compound	space group	case	theory	remark	result
Au2Zn3Sn2	P63/mmc	Ga substituting for Au (11-fold site), 1 in 12	r2SCAN	doubtful	ΔE_sub 1.0 eV
Y3Pt3In2Sn	Amm2	-	r2SCAN	-	E_form -1.1 eV/atom
LaVN₂	C2	-	r2SCAN	-	C44 68.6 GPa; C55 62.5 GPa; C66 54.2 GPa; C15 -11.8 GPa; C25 7.0 GPa; C35 1.9 GPa
Ta₅Si	P2/m	-	r2SCAN	doubtful	volume per atom 17 A^3/atom
Ti₆CrRu₅	Immm	-	r2SCAN	-	saturation magnetic polarisation Js 0.087 T; spin polarization P at the Fermi energy -59 %
Ti₂Cr₄Si₅	Ibam	-	r2SCAN	-	Ti-site Vzz -1.66 ×10²¹ V/m²; titanium electric field gradient (EFG) asymmetry parameter 0.53; magnitude of CQ(Ti) 9.89 MHz; highest NQR transition frequency for Ti 2.06 MHz
V₂MoS₂Se₄	P3m1	-	r2SCAN	doubtful: it includes the strain energy of another functional's geometry	E_form -0.9 eV/atom
BaPtP2	P2/m	-	r2SCAN	-	ρ × λ (worst axis) 161 ×10⁻¹⁶ Ω m²
InGa	Pmmn	-	r2SCAN	-	ρ × λ (worst axis) 8.71 ×10⁻¹⁶ Ω m²
YCoSi₃	I4mm	-	r2SCAN	-	imaginary part of the interband dielectric function at 0.5 eV 39; imaginary part of the interband dielectric function at 0.75 eV 33; imaginary part of the interband dielectric function at 1 eV 23; imaginary part of the interband dielectric function at 1.25 eV 27; imaginary part of the interband dielectric function at 1.5 eV 35; imaginary part of the interband dielectric function at 2 eV 27
TaAgCu₄	F4̄3m	-	r2SCAN+SOC	-	computed band-gap energy 0.0 eV
Ag₂PoS₃	Cc	-	r2SCAN	-	average atomic basin volume of silver from Bader analysis 20.7 Å^3; average atomic basin volume of polonium from Bader analysis 22.9 Å^3; average atomic basin volume of sulfur from Bader analysis 24.5 Å^3